DFT results

crystal	symmetry	theory	remark	result
Na3Bi	Fm-3m	HSE06+SOC	-	number density of carriers of each sign without doping at 300 K 1.8e+18 cm^-3; number density of carriers of each sign without doping at 600 K 6.3e+18 cm^-3; number density of carriers of each sign without doping at 900 K 1.6e+19 cm^-3
Cd2STe	R3m, No. 160	r2SCAN+SOC	The undoped crystal's own electrons and holes change the coefficient by 10 μV/K or more up to 10¹⁹ per cm³ at 600 K and up to 10¹⁹ at 900 K, and the second set's often at heavier doping and lower temperature too. Those values, of which some even have their sign reversed, hang on the gap, and on giving electrons and holes the same relaxation time. r2SCAN usually makes a gap too narrow. HSE06 gives these bands a gap of 0.59 eV	number density of carriers of each sign without doping at 300 K 4.1e+16 cm^-3; number density of carriers of each sign without doping at 600 K 1.1e+18 cm^-3; number density of carriers of each sign without doping at 900 K 4.7e+18 cm^-3
AuLi2Tl	F-43m, No. 216	HSE06+SOC	-	number density of carriers of each sign without doping at 300 K 9.9e+21 cm^-3; number density of carriers of each sign without doping at 600 K 1e+22 cm^-3; number density of carriers of each sign without doping at 900 K 1e+22 cm^-3
Cl2Ge3La3	C2/m, No. 12	HSE06+SOC	-	number density of carriers of each sign without doping at 300 K 2.5e+21 cm^-3; number density of carriers of each sign without doping at 600 K 2.5e+21 cm^-3; number density of carriers of each sign without doping at 900 K 2.5e+21 cm^-3
NaCl-type erbium monoantimonide	-	r2SCAN+SOC	The undoped crystal's own electrons and holes change the coefficient by 10 μV/K or more up to 10²¹ per cm³ at 300 K, up to 10²¹ at 600 K and up to 10²¹ at 900 K, and the second set's often at heavier doping and lower temperature too. Those values, of which some even have their sign reversed, hang on the overlap, and on giving electrons and holes the same relaxation time. r2SCAN can close a real gap. In the DFT code and without spin-orbit coupling, HSE06 gives these bands no gap	number density of carriers of each sign without doping at 300 K 5e+20 cm^-3; number density of carriers of each sign without doping at 600 K 5.2e+20 cm^-3; number density of carriers of each sign without doping at 900 K 5.4e+20 cm^-3
GeP4SnZn2	I-4, No. 82	r2SCAN+SOC	-	number density of carriers of each sign without doping at 900 K 1.8e+16 cm^-3
CdCu2S2Se2Si	Fmm2, No. 42	r2SCAN+SOC	The undoped crystal's own electrons and holes change the coefficient by 10 μV/K or more up to 10¹⁸ per cm³ at 900 K, and the second set's often at heavier doping and lower temperature too. Those values hang on the gap, and on giving electrons and holes the same relaxation time. r2SCAN usually makes a gap too narrow. HSE06 gives these bands a gap of 1.86 eV	number density of carriers of each sign without doping at 600 K 1.1e+15 cm^-3; number density of carriers of each sign without doping at 900 K 8.4e+16 cm^-3
LiRh2Si2	P4/mbm, No. 127	HSE06+SOC	-	number density of carriers of each sign without doping at 300 K 7.5e+21 cm^-3; number density of carriers of each sign without doping at 600 K 7.6e+21 cm^-3; number density of carriers of each sign without doping at 900 K 7.7e+21 cm^-3
PdSeO3	C2/m	r2SCAN+SOC	The undoped crystal's own electrons and holes change the coefficient by 10 μV/K or more up to 10¹⁸ per cm³ at 600 K and up to 10¹⁹ at 900 K, and the second set's often at heavier doping and lower temperature too. Those values, of which some even have their sign reversed, hang on the gap, and on giving electrons and holes the same relaxation time. r2SCAN usually makes a gap too narrow. HSE06 gives these bands a gap of 2.18 eV	number density of carriers of each sign without doping at 600 K 3.2e+17 cm^-3; number density of carriers of each sign without doping at 900 K 5.6e+18 cm^-3
MgCd7O8	P3m1	HSE06+SOC	-	number density of carriers of each sign without doping at 900 K 9e+15 cm^-3
Cu2GeK2S4	P2/c, No. 13	r2SCAN+SOC	-	number density of carriers of each sign without doping at 900 K 1.2e+16 cm^-3
S4Sn3	C2/m, No. 12	r2SCAN+SOC	The undoped crystal's own electrons and holes change the coefficient by 10 μV/K or more up to 10¹⁸ per cm³ at 600 K and up to 10¹⁹ at 900 K, and the second set's often at heavier doping and lower temperature too. Those values, of which some even have their sign reversed, hang on the gap, and on giving electrons and holes the same relaxation time. r2SCAN usually makes a gap too narrow. HSE06 gives these bands a gap of 0.73 eV	number density of carriers of each sign without doping at 300 K 8.4e+14 cm^-3; number density of carriers of each sign without doping at 600 K 2.6e+17 cm^-3; number density of carriers of each sign without doping at 900 K 3.1e+18 cm^-3
BaGeMg	P4/nmm, No. 129	HSE06+SOC	-	number density of carriers of each sign without doping at 300 K 1.3e+20 cm^-3; number density of carriers of each sign without doping at 600 K 1.5e+20 cm^-3; number density of carriers of each sign without doping at 900 K 1.7e+20 cm^-3
AlGa7Sb8	F-43m, No. 216	r2SCAN+SOC	The undoped crystal's own electrons and holes change the coefficient by 10 μV/K or more up to 10¹⁸ per cm³ at 600 K and up to 10¹⁹ at 900 K, and the second set's often at heavier doping and lower temperature too. Those values, of which some even have their sign reversed, hang on the gap, and on giving electrons and holes the same relaxation time. r2SCAN usually makes a gap too narrow. HSE06 gives these bands a gap of 0.76 eV	number density of carriers of each sign without doping at 300 K 8.9e+14 cm^-3; number density of carriers of each sign without doping at 600 K 1.8e+17 cm^-3; number density of carriers of each sign without doping at 900 K 1.8e+18 cm^-3
Ag2F5In	Cmcm, No. 63	r2SCAN+SOC	The undoped crystal's own electrons and holes change the coefficient by 10 μV/K or more up to 10¹⁸ per cm³ at 900 K, and the second set's often at heavier doping and lower temperature too. Those values hang on the gap, and on giving electrons and holes the same relaxation time. r2SCAN usually makes a gap too narrow. HSE06 gives these bands a gap of 2.95 eV; The holes are so heavy that they may hop rather than move in bands, which the calculation assumes	number density of carriers of each sign without doping at 900 K 2.2e+16 cm^-3
silver aluminum diselenide	P-4m2, No. 115	r2SCAN+SOC	-	number density of carriers of each sign without doping at 900 K 1.7e+16 cm^-3
HgSe4Zn3	Pmn21, No. 31	r2SCAN+SOC	-	number density of carriers of each sign without doping at 600 K 4e+14 cm^-3; number density of carriers of each sign without doping at 900 K 2.6e+16 cm^-3
cubic perovskite rubidium lead trichloride	-	r2SCAN+SOC	-	number density of carriers of each sign without doping at 600 K 2.3e+14 cm^-3; number density of carriers of each sign without doping at 900 K 1.4e+16 cm^-3
N2SrZn2	P-3m1, No. 164	r2SCAN+SOC	The undoped crystal's own electrons and holes change the coefficient by 10 μV/K or more up to 10¹⁸ per cm³ at 900 K, and the second set's often at heavier doping and lower temperature too. Those values hang on the gap, and on giving electrons and holes the same relaxation time. r2SCAN usually makes a gap too narrow. HSE06 gives these bands a gap of 1.65 eV	number density of carriers of each sign without doping at 600 K 2.7e+15 cm^-3; number density of carriers of each sign without doping at 900 K 1.1e+17 cm^-3
La2O5Se2Ti2	C2/m, No. 12	HSE06+SOC	-	number density of carriers of each sign without doping at 900 K 1.2e+16 cm^-3
AgAlSiTe4	I-4, No. 82	HSE06+SOC	-	number density of carriers of each sign without doping at 900 K 3.5e+15 cm^-3
As2CdK4	R-3m, No. 166	r2SCAN+SOC	The undoped crystal's own electrons and holes change the coefficient by 10 μV/K or more up to 10¹⁹ per cm³ at 900 K, and the second set's often at heavier doping and lower temperature too. Those values, of which some even have their sign reversed, hang on the gap, and on giving electrons and holes the same relaxation time. r2SCAN usually makes a gap too narrow. HSE06 gives these bands a gap of 1.28 eV	number density of carriers of each sign without doping at 600 K 7.2e+15 cm^-3; number density of carriers of each sign without doping at 900 K 3.3e+17 cm^-3
Ag2GeS3	Cmc21, No. 36	HSE06+SOC	-	number density of carriers of each sign without doping at 900 K 2.1e+15 cm^-3
TlSe-type InGaTe2	I4/mcm	HSE06+SOC	-	number density of carriers of each sign without doping at 300 K 5.7e+18 cm^-3; number density of carriers of each sign without doping at 600 K 2.2e+19 cm^-3; number density of carriers of each sign without doping at 900 K 4.4e+19 cm^-3